compound, space group, functional, remark, result
tetragonal intermetallic NbW, #129, MACE-MPA-0 (machine-learned potential), -, unit cell volume (Z = 4) 136.7 Å³
rhombohedral strontium aluminum zirconium oxide SrAl₂ZrO₆, #155, DFT (PBEsol), -, "unit-cell volume (hexagonal axes, Z = 3) 307.1 Å³; volume per atom 10.24 Å³"
hexagonal CoB₂ (cobalt diboride), #194, rVV10, -, cell volume 47.07 Å³; number of atoms in the cell 6
rhombohedral CdSSeSn, #166, HSE03, -, volume of the unit cell (hexagonal axes) 572.7 Å³; number of atoms in the cell 24; volume per atom 23.86 Å³
trigonal intermetallic Li₆In₅Al, #156, DFT (PBE), -, conventional cell volume 235.2 Å³; number of atoms in the cell 12
triclinic As₆Bi₁₆GdTe₁₈Y, #1, r2SCAN+rVV10, -, conventional cell volume 1389 Å³; number of atoms in the cell 42
ScCo2, Fd-3m, DFT (PBE), -, unit-cell volume 327.6 Å³; number of atoms in the cell 24
rhombohedral intermetallic NiAg₃Al₃, #160, EAM (force field), -, "unit-cell volume (hexagonal axes, 21 atoms) 337.2 Å³"
orthorhombic AsRuS, #43, r2SCAN meta-GGA, -, cell volume V 781.0 Å³; number of atoms in the cell 48
rhombohedral intermetallic LaAgGa₂, #166, HSE12s, -, unit cell volume (hexagonal axes) 275.3 Å³; number of formula units Z 3
Rh10SnGe5, Pm, DFT (PBEsol), -, volume of the conventional unit cell (16 atoms) 226.6 Å³; volume per atom 14.17 Å³
trigonal CClISc₂, #156, r2SCAN+rVV10, -, cell volume (Z = 1) 102.8 Å³
rhombohedral strontium thallium arsenide SrTl₂As₂, #166, vdW-DF3-opt2, -, "cell volume V (hexagonal axes, 15 atoms) 455.9 Å³"
hexagonal tantalum molybdenum sulfide TaMoS₄, #187, DFT-LDA, -, cell volume 104.9 Å³; number of formula units Z 1
Li2HgSiS2Se2, C2, DFT-LDA, -, volume of the unit cell (Z = 2) 337.7 Å³; volume per atom 21.11 Å³
trigonal rubidium nickel telluride RbNi₂Te₃, #164, r2SCAN+rVV10, -, unit cell volume (12 atoms) 343.3 Å³
tetragonal intermetallic Na₄AuBi, #141, r2SCAN meta-GGA, -, cell volume (24 atoms) 761.8 Å³; volume per atom 31.74 Å³
Ag5CuGe2, Pm, DFT (PBEsol), -, cell volume 128.7 Å³; number of atoms in the cell 8
rhombohedral AsHgP, #160, HSE06 hybrid DFT, doubtful: it relaxed to a cell whose proportions differ from the given one's by over 8%, "volume of the conventional unit cell (hexagonal axes, 9 atoms) 242.8 Å³"
BaMgMnBi2, P-3m1, r2SCAN meta-GGA, -, volume of the unit cell (10 atoms) 333.0 Å³; volume per atom 33.30 Å³
orthorhombic strontium copper oxide Sr₂Cu₃O₅, #65, DFT (PBEsol), -, unit cell volume 258.8 Å³; number of atoms in the cell 20; volume per atom 12.94 Å³
InGa2Te2Se, Cm, r2SCAN+D3(BJ), -, volume of the conventional unit cell (Z = 4) 731.8 Å³
rocksalt strontium monosulfide, #225, AM05, -, cell volume 216.3 Å³; number of formula units Z 4
La2PtAl6Ge4, R-3m, r2SCAN meta-GGA, -, unit cell volume (hexagonal axes) 828.0 Å³; number of formula units Z 3; volume per atom 21.23 Å³
Sn2CSi5, P-42m, SevenNet-0 (machine-learned potential), -, volume of the unit cell 160.5 Å³; number of atoms in the cell 8
trigonal magnesium cadmium sulfide MgCd₂S₃, #156, CAM-B3LYP, -, unit cell volume (Z = 2) 295.4 Å³
tetragonal rubidium copper arsenide RbCu₂As, #141, HSE06 hybrid DFT, -, conventional cell volume (16 atoms) 452.2 Å³
monoclinic niobium technetium oxide Nb₄Tc₂O₁₅, #15, r2SCAN meta-GGA, -, cell volume V 985.3 Å³; number of atoms in the cell 84
monoclinic lanthanum yttrium carbide La₂YC₆, #12, r2SCAN meta-GGA, -, unit cell volume (18 atoms) 288.2 Å³; volume per atom 16.01 Å³
wurtzite-stannite Ag₂GeHgS₄, -, DFT (PBEsol), -, conventional cell volume (16 atoms) 358.3 Å³
rhombohedral intermetallic FeCo₃Pt₃, #160, DFT (PBEsol), -, "cell volume V (hexagonal axes, 21 atoms) 269.9 Å³"
rhombohedral intermetallic MgAu₄Zn₂Al, #166, r2SCAN meta-GGA, -, volume of the conventional unit cell (hexagonal axes) 387.4 Å³; number of atoms in the cell 24